DFT results

TaMoCN (Imm2, no. 44)
functional: LDA
volume of the conventional unit cell (8 atoms): 82.20 Å³
volume per atom: 10.28 Å³

Al2B4N3As3 (P3m1, no. 156)
functional: rev-vdW-DF2
volume of the conventional unit cell (Z = 1): 134.2 Å³

Sm3Y2Pt2Pb (P-42m, no. 111)
functional: r2SCAN
volume of the conventional unit cell: 863.7 Å³
number of atoms in the cell: 32

chalcopyrite MgSiAs2 (I-42d)
functional: SCAN
volume of the conventional unit cell: 372.2 Å³
number of atoms in the cell: 16
volume per atom: 23.26 Å³

In5PSb4 (Imm2, no. 44)
functional: PBEsol
volume of the conventional unit cell: 651.3 Å³
number of formula units Z: 2
volume per atom: 32.57 Å³

germanium
functional: MS2
volume of the conventional unit cell (8 atoms): 182.7 Å³
volume per atom: 22.84 Å³

K2GeSe2S (P-1, no. 2)
functional: r2SCAN+rVV10
volume of the conventional unit cell (12 atoms): 357.7 Å³

NiBe3Zn2 (R-3m, no. 166)
functional: r2SCAN
volume of the conventional unit cell (hexagonal axes, Z = 3): 182.0 Å³

gallium arsenide
functional: r2SCAN
volume of the conventional unit cell: 182.0 Å³
number of atoms in the cell: 8

LiCuZnHfS4 (P222, no. 16)
functional: vdW-DF3-opt2
volume of the conventional unit cell (8 atoms): 162.1 Å³

CrNb2Se4 (P-3m1, no. 164)
functional: r2SCAN+rVV10
volume of the conventional unit cell (Z = 1): 137.4 Å³

Y5Bi3 (P63/mcm, no. 193)
functional: r2SCAN+rVV10
volume of the conventional unit cell (16 atoms): 460.2 Å³
volume per atom: 28.76 Å³

ZrW2C2 (Immm, no. 71)
functional: HSE06
volume of the conventional unit cell (Z = 2): 132.3 Å³

Rb2MgAu4Te4 (C222, no. 21)
functional: r2SCAN+rVV10
volume of the conventional unit cell (22 atoms): 717.6 Å³

Nb3Co2Ga3 (P-62m, no. 189)
functional: PET-OMat-S (machine-learned potential)
volume of the conventional unit cell: 123.5 Å³
number of formula units Z: 1
volume per atom: 15.44 Å³

CsYCdCl6 (P312)
functional: HSE06
volume of the conventional unit cell: 321.8 Å³
number of formula units Z: 1

NaCd3 (Fm-3m, no. 225)
functional: r2SCAN+D4
volume of the conventional unit cell (Z = 4): 346.4 Å³

Cs2SnBr4I2 (I4/mmm, no. 139)
functional: HSE06
volume of the conventional unit cell (Z = 2): 749.2 Å³
volume per atom: 41.62 Å³

Zr2RuGa8 (P4/mmm)
functional: r2SCAN
volume of the conventional unit cell (11 atoms): 186.3 Å³

RbNa5As2 (Immm, no. 71)
functional: WC
volume of the conventional unit cell: 507.9 Å³
number of formula units Z: 2

NiRhAl4 (P3m1, no. 156)
functional: PET-OMat-S (machine-learned potential)
volume of the conventional unit cell: 86.64 Å³
number of formula units Z: 1

ZrRhZnAl (F-43m, no. 216)
functional: r2SCAN
volume of the conventional unit cell: 253.3 Å³
number of atoms in the cell: 16

CsSb2F7 (C2/c, no. 15)
functional: r2SCAN+rVV10
volume of the conventional unit cell: 694.0 Å³
number of atoms in the cell: 40

Sr2LaCu (P4mm)
functional: HSE06
volume of the conventional unit cell (Z = 1): 154.5 Å³